Computed values

Within r²SCAN, ScHf2Pd3 (space group Imma) is found to have a number of electrons in occupied 3d states per Sc atom of 1.7, a mean energy of the filled scandium 3d states measured from the Fermi level of -2.04 eV, a number of electrons in occupied 5d states per Hf atom of 2.9, a mean energy of the filled hafnium 5d states measured from the Fermi level of -2.87 eV, a number of electrons in occupied 4d states per Pd atom of 9.2 and a mean energy of the filled palladium 4d states measured from the Fermi level of -3.95 eV.

Within r²SCAN, La6Au5In (space group Immm) is found to have a DOS at EF with SOC of 0.70 per eV per atom.